DFT results

When SrLa4P5 in Immm is calculated with r2SCAN+rVV10, the bare Drude plasma energy is 2.26 eV, the lowest bare plasma energy over all polarisations is 1.76 eV, the lowest volume plasmon energy E$_p$ is 10.58 eV, the absorptance averaged over the solar spectrum in the opaque limit is 68 %, the light transmittance τ$_v$ of a 10 nm layer is 56 % and the bandwidth of hyperbolic dispersion is 0.00 eV. We ran r²SCAN on TiCoNi$_2$ in I4/mmm, no. 139 and found that its bare Drude plasma energy is 4.14 eV, its lowest bare plasma energy over all polarisations is 3.97 eV, its lowest volume plasmon energy E$_p$ is 11.59 eV, its absorptance averaged over the solar spectrum in the opaque limit is 42 %, its light transmittance τ$_v$ of a 10 nm layer is 13 % and its bandwidth of hyperbolic dispersion is 0.00 eV. When Ca2Ir2AlSn3 in Cm is calculated with r²SCAN, the bare Drude plasma energy is 4.16 eV, the lowest bare plasma energy over all polarisations is 3.46 eV, the lowest volume plasmon energy E$_p$ is 15.31 eV, the absorptance averaged over the solar spectrum in the opaque limit is 47 %, the light transmittance τ$_v$ of a 10 nm layer is 32 % and the bandwidth of hyperbolic dispersion is 0.00 eV. When CaAg$_2$ in Fd-3m, no. 227 is calculated with r²SCAN, the bare Drude plasma energy is 5.22 eV, the lowest volume plasmon energy E$_p$ is 8.59 eV, the −Re(ε)/Im(ε) at a wavelength of 633 nm is 3.3, the absorptance averaged over the solar spectrum in the opaque limit is 17 %, the light transmittance τ$_v$ of a 10 nm layer is 60 % and the mean imaginary part of the interband dielectric function from 800 to 2500 nm is 30. We ran r²SCAN on Pd3PtZn4 in Pmmm and found that its bare Drude plasma energy is 6.82 eV, its lowest bare plasma energy over all polarisations is 5.99 eV, its lowest volume plasmon energy E$_p$ is 18.15 eV, its −Re(ε)/Im(ε) at a wavelength of 633 nm is 0.62, its absorptance averaged over the solar spectrum in the opaque limit is 31 % and its light transmittance τ$_v$ of a 10 nm layer is 38 %. We ran r2SCAN+rVV10 on Ba$_2$Pd$_4$AuBi$_3$ in P-4m2, no. 115 and found that its bare Drude plasma energy is 3.88 eV, its lowest bare plasma energy over all polarisations is 2.55 eV, its lowest volume plasmon energy E$_p$ is 10.75 eV, its −Re(ε)/Im(ε) at a wavelength of 633 nm is 0.19, its absorptance averaged over the solar spectrum in the opaque limit is 46 % and its light transmittance τ$_v$ of a 10 nm layer is 42 %. When TiTaNb$_3$ in C2/m, no. 12 is calculated with r²SCAN, the bare Drude plasma energy is 5.11 eV, the lowest bare plasma energy over all polarisations is 4.54 eV, the lowest volume plasmon energy E$_p$ is 10.29 eV, the −Re(ε)/Im(ε) at a wavelength of 633 nm is 0.33, the absorptance averaged over the solar spectrum in the opaque limit is 31 % and the light transmittance τ$_v$ of a 10 nm layer is 28 %. When AgPdSe$_4$ in P2/m, no. 10 is calculated with r²SCAN, the bare Drude plasma energy is 3.70 eV, the lowest bare plasma energy over all polarisations is 2.06 eV, the lowest volume plasmon energy E$_p$ is 18.50 eV, the −Re(ε)/Im(ε) at a wavelength of 633 nm is 0.01 and the absorptance averaged over the solar spectrum in the opaque limit is 44 %. When WPd$_2$Au in R-3m, no. 166 is calculated with r²SCAN, the bare Drude plasma energy is 6.59 eV, the lowest bare plasma energy over all polarisations is 4.63 eV, the lowest volume plasmon energy E$_p$ is 23.20 eV, the −Re(ε)/Im(ε) at a wavelength of 633 nm is 0.38, the absorptance averaged over the solar spectrum in the opaque limit is 32 % and the light transmittance τ$_v$ of a 10 nm layer is 21 %. We ran r²SCAN on Ca$_2$Ni$_2$Rh in Immm, no. 71 and found that its bare Drude plasma energy is 3.51 eV, its lowest bare plasma energy over all polarisations is 1.61 eV, its lowest volume plasmon energy E$_p$ is 8.72 eV, its absorptance averaged over the solar spectrum in the opaque limit is 44 %, its light transmittance τ$_v$ of a 10 nm layer is 26 % and its bandwidth of hyperbolic dispersion is 0.19 eV. When Li$_2$Mg$_6$Pd in P-3m1, no. 164 is calculated with r²SCAN, the bare Drude plasma energy is 6.29 eV, the lowest bare plasma energy over all polarisations is 5.85 eV, the lowest volume plasmon energy E$_p$ is 11.14 eV, the −Re(ε)/Im(ε) at a wavelength of 633 nm is 1.1, the absorptance averaged over the solar spectrum in the opaque limit is 23 % and the light transmittance τ$_v$ of a 10 nm layer is 23 %. When Sc$_5$P$_4$Se in I4/m, no. 87 is calculated with r²SCAN, the bare Drude plasma energy is 3.66 eV, the lowest bare plasma energy over all polarisations is 3.60 eV, the lowest volume plasmon energy E$_p$ is 0.95 eV, the energy width of the transparent range above the plasmon is 0.00 eV, the absorptance averaged over the solar spectrum in the opaque limit is 61 % and the light transmittance τ$_v$ of a 10 nm layer is 36 %. When Ti$_6$AuSb$_2$ in P-62m, no. 189 is calculated with r²SCAN, the bare Drude plasma energy is 2.67 eV, the lowest bare plasma energy over all polarisations is 1.40 eV, the lowest volume plasmon energy E$_p$ is 16.51 eV, the −Re(ε)/Im(ε) at a wavelength of 633 nm is 0.08, the absorptance averaged over the solar spectrum in the opaque limit is 43 % and the light transmittance τ$_v$ of a 10 nm layer is 25 %. We ran r²SCAN on ScAu in Cmcm, no. 63 and found that its bare Drude plasma energy is 3.68 eV, its lowest bare plasma energy over all polarisations is 3.00 eV, its lowest volume plasmon energy E$_p$ is 12.09 eV, its −Re(ε)/Im(ε) at a wavelength of 633 nm is 0.68, its absorptance averaged over the solar spectrum in the opaque limit is 40 % and its light transmittance τ$_v$ of a 10 nm layer is 39 %. We ran r²SCAN on La$_3$Rh$_2$Ga$_9$ in Immm, no. 71 and found that its bare Drude plasma energy is 2.68 eV, its lowest bare plasma energy over all polarisations is 2.51 eV, its lowest volume plasmon energy E$_p$ is 14.06 eV, its absorptance averaged over the solar spectrum in the opaque limit is 43 %, its light transmittance τ$_v$ of a 10 nm layer is 17 % and its bandwidth of hyperbolic dispersion is 0.00 eV. We ran r²SCAN on InNb$_6$Te$_8$ in P-6, no. 174 and found that its bare Drude plasma energy is 1.99 eV, its lowest bare plasma energy over all polarisations is 0.43 eV, its lowest volume plasmon energy E$_p$ is 18.54 eV, its onset of interband transitions is 0.53 eV, its absorptance averaged over the solar spectrum in the opaque limit is 55 % and its light transmittance τ$_v$ of a 10 nm layer is 26 %. When Ba$_3$Au$_4$P$_2$ in C2/m, no. 12 is calculated with r2SCAN+rVV10, the bare Drude plasma energy is 3.36 eV, the lowest bare plasma energy over all polarisations is 0.68 eV, the lowest volume plasmon energy E$_p$ is 11.08 eV, the absorptance averaged over the solar spectrum in the opaque limit is 59 %, the light transmittance τ$_v$ of a 10 nm layer is 35 % and the bandwidth of hyperbolic dispersion is 0.76 eV. We ran r²SCAN on Cu2PdIn in F-43m and found that its bare Drude plasma energy is 8.68 eV, its lowest volume plasmon energy E$_p$ is 12.53 eV, its −Re(ε)/Im(ε) at a wavelength of 633 nm is 2.4, its absorptance averaged over the solar spectrum in the opaque limit is 21 %, its light transmittance τ$_v$ of a 10 nm layer is 53 % and its mean imaginary part of the interband dielectric function from 800 to 2500 nm is 1.4. We ran r²SCAN on Pd8In2Bi in C2/m and found that its bare Drude plasma energy is 5.05 eV, its lowest bare plasma energy over all polarisations is 4.77 eV, its −Re(ε)/Im(ε) at a wavelength of 633 nm is 0.41, its absorptance averaged over the solar spectrum in the opaque limit is 35 %, its light transmittance τ$_v$ of a 10 nm layer is 30 % and its bandwidth of hyperbolic dispersion is 0.00 eV. We ran r²SCAN on LaCuGe$_3$ in P2/m, no. 10 and found that its bare Drude plasma energy is 2.98 eV, its lowest bare plasma energy over all polarisations is 1.97 eV, its lowest volume plasmon energy E$_p$ is 14.76 eV, its absorptance averaged over the solar spectrum in the opaque limit is 41 %, its light transmittance τ$_v$ of a 10 nm layer is 22 % and its bandwidth of hyperbolic dispersion is 0.00 eV. We ran r²SCAN on Mg$_4$RhAg$_3$ in P4/mmm, no. 123 and found that its bare Drude plasma energy is 6.30 eV, its lowest bare plasma energy over all polarisations is 5.51 eV, its lowest volume plasmon energy E$_p$ is 8.28 eV, its −Re(ε)/Im(ε) at a wavelength of 633 nm is 1.2, its absorptance averaged over the solar spectrum in the opaque limit is 23 % and its light transmittance τ$_v$ of a 10 nm layer is 31 %. When BiCu3Cr4O12 in Im-3 is calculated with r2SCAN+U, the bare Drude plasma energy is 1.52 eV, the lowest volume plasmon energy E$_p$ is 9.24 eV, the absorptance averaged over the solar spectrum in the opaque limit is 77 %, the light transmittance τ$_v$ of a 10 nm layer is 73 % and the mean imaginary part of the interband dielectric function from 800 to 2500 nm is 5.3. When CoIrAl$_2$ in Fm-3m, no. 225 is calculated with r²SCAN, the bare Drude plasma energy is 4.49 eV, the absorptance averaged over the solar spectrum in the opaque limit is 46 %, the light transmittance τ$_v$ of a 10 nm layer is 30 % and the mean imaginary part of the interband dielectric function from 800 to 2500 nm is 24. We ran r²SCAN on CoPt$_6$Zn in P4/mmm, no. 123 and found that its bare Drude plasma energy is 5.95 eV, its lowest bare plasma energy over all polarisations is 5.44 eV, its −Re(ε)/Im(ε) at a wavelength of 633 nm is 0.58, its absorptance averaged over the solar spectrum in the opaque limit is 29 %, its light transmittance τ$_v$ of a 10 nm layer is 17 % and its bandwidth of hyperbolic dispersion is 0.00 eV.